Simulation summary

Task: estimate the r2SCAN+U shifted to the HSE06 gap result for YbCrO3 (Pnma).
Answer: long-wavelength index of refraction 2.15, electronic dielectric constant 4.62, index of refraction at 589 nm 2.23, zero-frequency electronic birefringence Δn(0) 0.147, optical anisotropy Δn (589 nm) 0.201 and Abbe number (νd) 17

Task: estimate the r2SCAN shifted to the HSE06 gap result for Li2O6PuTl (R3).
Answer: long-wavelength index of refraction 2.40, electronic dielectric constant 5.78, index of refraction at 589 nm 2.62, zero-frequency electronic birefringence Δn(0) 0.015, optical anisotropy Δn (589 nm) 0.015 and energy at which direct absorption first reaches 1 per micrometre 2.64 eV

Q: What does r2SCAN shifted to the HSE06 gap give for S5SnSr2 (P21212)?
A: The long-wavelength index of refraction is 2.44, the electronic dielectric constant is 5.96, the index of refraction at 589 nm is 2.66, the zero-frequency electronic birefringence Δn(0) is 0.101, the optical anisotropy Δn (589 nm) is 0.139 and the energy at which direct absorption first reaches 1 per micrometre is 2.38 eV.

Task: estimate the r2SCAN shifted to the HSE06 gap result for AgBa4O12Ta3 (Im-3m).
Answer: long-wavelength index of refraction 2.11, electronic dielectric constant 4.44, index of refraction at 589 nm 2.17, energy at which direct absorption first reaches 1 per micrometre 2.77 eV, calculated absorption edge offset above Eg 0.45 eV and energy at which direct absorption first reaches 10 per micrometre 4.56 eV